Simulation summary

Within HSE06 with r2SCAN's spin-orbit shift, a GaS/HfNBr heterobilayer is found to have a computed band gap of HfNBr of 2.97 eV and a computed band gap of GaS of 3.30 eV.
PtO2 on HfSe3 was studied in HSE06 with r2SCAN's spin-orbit shift, where its computed band gap of HfSe$_3$ equals 1.05 eV and its computed band gap of PtO$_2$ equals 3.43 eV.
Within HSE06 with r2SCAN's spin-orbit shift, CdBr2 on PtTeS is found to have a computed band gap of PtTeS of 1.23 eV and a computed band gap of CdBr$_2$ of 4.38 eV.
a PdS$_2$/In2Se3-up heterobilayer was studied in HSE06 with r2SCAN's spin-orbit shift, where its computed band gap of In$_2$Se$_3$-up equals 1.50 eV and its computed band gap of PdS$_2$ equals 2.21 eV.
Within HSE06 with r2SCAN's spin-orbit shift, PdSe2 on ZrS2 is found to have a computed band gap of ZrS$_2$ of 1.981 eV and a computed band gap of PdSe$_2$ of 2.252 eV.
YOBr on SnS was studied in HSE06 with r2SCAN's spin-orbit shift, where its computed band gap of SnS equals 2.13 eV and its computed band gap of YOBr equals 5.89 eV.
Within HSE06 with r2SCAN's spin-orbit shift, a CF/SiH heterobilayer is found to have a computed band gap of SiH of 2.91 eV and a computed band gap of CF of 4.91 eV.
Within HSE06 with r2SCAN's spin-orbit shift, ZrS2 on PtSeTe (remark: unreliable, as it has next to no gap) is found to have a computed band gap of PtSeTe of 1.13 eV and a computed band gap of ZrS$_2$ of 1.98 eV.
WTeSe on PtSTe was studied in HSE06 with r2SCAN's spin-orbit shift, where its computed band gap of PtSTe equals 1.230 eV and its computed band gap of WTeSe equals 1.493 eV.
a MoTeSe/WSe$_2$ heterobilayer was studied in HSE06 with r2SCAN's spin-orbit shift, where its computed band gap of WSe$_2$ equals 1.72 eV and its computed band gap of MoTeSe equals 1.59 eV.
an InSe/PtSe$_2$ heterobilayer was studied in HSE06 with r2SCAN's spin-orbit shift, where its computed band gap of PtSe$_2$ equals 1.74 eV and its computed band gap of InSe equals 2.39 eV.
Within HSE06 with r2SCAN's spin-orbit shift, a MgAl$_2$S$_4$/ZrS$_3$ heterobilayer is found to have a computed band gap of ZrS$_3$ of 2.01 eV and a computed band gap of MgAl$_2$S$_4$ of 3.02 eV.